First-principles data

crystal; space group; theory; result
Mg2Cd2S3Se; Cm; r²SCAN; "cell volume 397.4 Å³; number of formula units Z 2"
ErTi3N4; P63/mmc; GGA-PBEsol; "cell volume 162.5 Å³; number of formula units Z 2"
terbium gallium garnet (Ga₅Tb₃O₁₂); -; r²SCAN; "cell volume 1862 Å³; number of formula units Z 8"
Zn₂AuSrSi; Fmm2, orthorhombic; DFT-LDA; cell volume (Z = 4) 376.9 Å³